DFT results

At the r2SCAN level, KAg2VO4 (I-42m) shows a hole conductivity effective mass (directional harmonic mean) of 1.087 m_0. According to optB88-vdW, hexachlorobenzene (C6Cl6) (P21/c, monoclinic) (remark: doubtful) has a hole conductivity effective mass (directional harmonic mean) of 3.459 m_0. According to PBEsol, Sn2Ta2O7 (C2/m, monoclinic) (+1% biaxial strain in the (001) plane) has a hole conductivity effective mass (directional harmonic mean) of 0.866 m_0, a total energy per atom referenced to zero strain of 1.267 meV/atom and a ⟨σ∥⟩ (tension positive) of 1.669 GPa. At the r2SCAN level, CaTiGe2O7 (C2) shows a hole conductivity effective mass (directional harmonic mean) of 2.083 m_0.